Simulation summary

r²SCAN+D3(BJ) predicts that tetragonal Ba2SiO4 (space group I4/mmm) has a unit cell volume (14 atoms) of 193.1 Å³ and a volume per atom of 13.79 Å³.
PBE predicts that YMg3Pd2 (space group P6/mmm) has a unit cell volume (6 atoms) of 122.0 Å³.
PBEsol predicts that tetragonal AgBO2 (space group I-42d) has a unit cell volume of 145.7 Å³ and a number of atoms in the cell of 16.
r²SCAN predicts that tetragonal Mg2ScTiIr2Zn2 (space group P-4m2) has a unit cell volume (8 atoms) of 126.4 Å³ and a volume per atom of 15.80 Å³.
r²SCAN gives tetragonal Si3Ge (space group P-4m2) a unit cell volume of 82.89 Å³ and a number of atoms in the cell of 4.
TM predicts that trigonal Ba3MnBi2O9 (space group P-3m1) has a unit cell volume (15 atoms) of 222.9 Å³.
PBEsol gives orthorhombic CaFe2Si2 (space group Fmmm) a unit cell volume of 296.8 Å³ and a number of formula units Z of 4.
r²SCAN gives cubic RbKZnSe (space group F-43m) a unit cell volume (16 atoms) of 520.2 Å³.
r²SCAN gives orthorhombic TaPd5 (space group Cmmm) a unit cell volume (Z = 2) of 182.0 Å³ and a volume per atom of 15.17 Å³.
PBEsol gives orthorhombic Fe3Co4Si (space group Cmmm) a unit cell volume of 172.4 Å³, a number of atoms in the cell of 16 and a volume per atom of 10.77 Å³.
r²SCAN predicts that orthorhombic Ba3PdCd3 (space group Imm2) has a unit cell volume of 499.7 Å³ and a number of atoms in the cell of 14.
r²SCAN gives orthorhombic Sn3SiC (space group Ima2) a unit cell volume (20 atoms) of 411.8 Å³.
LDA predicts that CdGa2Se2 (space group R-3m) has a unit cell volume (hexagonal axes, Z = 3) of 376.7 Å³.
r²SCAN predicts that hexagonal KNa2HS2 (space group P63mc) has a unit cell volume (12 atoms) of 279.2 Å³.
PBE+D4 predicts that Zn8SeS3Te4 (space group I-4m2) has a unit cell volume of 777.7 Å³, a number of formula units Z of 2 and a volume per atom of 24.30 Å³.
PBEsol+D3(BJ) gives Ba3As2S8 (space group P-3m1) a unit cell volume (13 atoms) of 324.0 Å³ and a volume per atom of 24.93 Å³.